Compound  Symmetry  Case  Functional  Remark  Result  expt.
OsOF5  Pnma  -  r2SCAN+rVV10  -  average Bader volume per Os atom 9.0 Å3; average Bader volume per O atom 14.0 Å3; average Bader volume per F atom 13.7 Å3  -
BaHfZnAs3  P2_1/m  -  HSE  -  calculated band-gap energy 0.00 eV  -
HfO2  Pmn2_1  T/K = 300  r²SCAN  -  κ_L 13 W/m·K; κ_L (isotopically pure) 13 W/m·K; lattice thermal conductivity at a grain size of 100 nm 7.7 W/m·K; lattice thermal diffusivity 4.7 mm²/s; constant-volume volumetric heat capacity ρc_v 2.81 MJ/(m³ K); heat-capacity-weighted anharmonic linewidth (% of frequency) 2.0  HfO2 (phase not stated): thermal conductivity = 1.1 W/(m K) (298 K)
GeRuS  Pmn21  -  r2SCAN + SOC  The undoped crystal's own electrons and holes change the coefficient by 10 μV/K or more up to 10¹⁸ per cm³ at 600 K and up to 10¹⁹ at 900 K, and the second set's often at heavier doping and lower temperature too. Those values, of which some even have their sign reversed, hang on the gap, and on giving electrons and holes the same relaxation time. r2SCAN usually makes a gap too narrow. HSE06 gives these bands a gap of 1.34 eV  carrier concentration n = p in the undoped material at 600 K 2.2e+17 cm^-3; carrier concentration n = p in the undoped material at 900 K 4.9e+18 cm^-3  -
Zr2Ti3Nb2  C2/m  -  r²SCAN  -  plasma frequency 2.89 eV; √⟨v_F²⟩ 2.30 ×10⁵ m/s; ρ_0λ product 14.7 ×10⁻¹⁶ Ω m²; minimum unscreened plasma frequency 2.79 eV; maximum plasma energy ħω_p 3.05 eV; electrical resistivity times electron mean free path (ρ·λ) for transport along the best axis 13.8 ×10⁻¹⁶ Ω m²  -
TlLaP2Se6  P21/c  -  r2SCAN+rVV10  -  energy above the ground-state hull 0.0 meV per atom; cohesive energy E_c 3.82 eV per atom; ρ_calc 5.44 g/cm^3; heat of formation with spin-orbit effects included -0.814 eV per atom  -
KTlSiF6  P312  -  r²SCAN  -  K-site V_zz 3.48 ×10²¹ V/m²; η_Q(K) 0.00; magnitude of e²qQ/h at the K site 5.07 MHz; highest pure quadrupole resonance frequency of potassium 2.53 MHz; Tl-site V_zz 0.78 ×10²¹ V/m²; η_Q(Tl) 0.00  -
TlSbP2Se6  P21  -  r2SCAN+rVV10  -  Tl-site V_zz -2.46 ×10²¹ V/m²; η_Q(Tl) 0.62; Sb-site V_zz -12.2 ×10²¹ V/m²; η_Q(Sb) 0.16; magnitude of e²qQ/h at the Sb site 160 MHz; highest pure quadrupole resonance frequency of antimony 47.6 MHz  -